According to PBE0, a B<sub>N</sub>-Al<sub>B</sub> pair in hexagonal BN (remark: Al_B–B_N(+3) may not be converged) has a transition level above valence band (+3/+2) of 1.00 eV.